Simulation summary

formula  space group  system  method  remark  result
Ca₂Au₆Ga  P3̄m1, trigonal  -  DFT-r2SCAN  -  interband ε2 (3 eV) 4.9; interband ε2 (5 eV) 5.7
Ba₂Ag  Pnma, orthorhombic  -  DFT-r2SCAN  -  cohesive energy 2.47 eV/atom; density 4.66 g/cm³
Zn₂HgS₂Te  I4̄m2, tetragonal  P = 1.5 GPa  DFT-HSE06  -  change in volume -2.386 %
Cs₂RbMn₂F₇  I4/mmm, tetragonal  T/K = 300  r2SCAN+U  -  median speed (heat carriers along the worst direction) 1.6 km/s; median lifetime (heat carriers along the worst direction) 20 ps
Ti₅MoMn₆  Immm, orthorhombic  -  r2SCAN + SOC  -  spin magnetisation 0.23 T
SrLaAgZn  P4mm, tetragonal  -  DFT-r2SCAN  -  unscreened plasma energy of free electrons 3.36 eV; least unscreened plasma energy over polarisations 2.03 eV; lowest plasmon 10.78 eV; plasmonic quality −ε1/ε2 at 633 nm 0.69; sunlight absorbed by an opaque piece 38 %; daylight through a 10 nm film 39 %
T2-MgAl₂C₂  P3̄m1, trigonal  Alᵢ  DFT-HSE06  further charges may be stable  transition level above valence band (+3/+2) 1.32 eV; transition level below conduction band (+3/+2) 1.17 eV; transition level above valence band (+2/+1) 1.84 eV; transition level below conduction band (+2/+1) 0.65 eV; transition level above valence band (+1/0) 2.48 eV; transition level below conduction band (+1/0) 0.01 eV
IrPt₄  I4/m, tetragonal  -  DFT-r2SCAN  -  lattice constant a 6.199 Å; lattice constant c 3.917 Å; density 21.45 g/cm³; mean distance to the nearest neighbour 2.756 Å; mean distance from Ir to its 12 nearest neighbours 2.766 Å